* tetragonal Ta₂K₃O₇ in No. 139: r2SCAN meta-GGA volume of the unit cell 347.3 Å³, number of formula units Z 2
* tetragonal PdLiH in No. 109: DFT (PBEsol) unit cell volume (Z = 4) 120.0 Å³
* orthorhombic Sn₃RuMn₂ in No. 65: r2SCAN meta-GGA unit cell volume (12 atoms) 238.6 Å³
* BeCd2ZnSe4 in Pm: DFT (PBE) volume of the conventional unit cell 198.8 Å³, number of atoms in the cell 8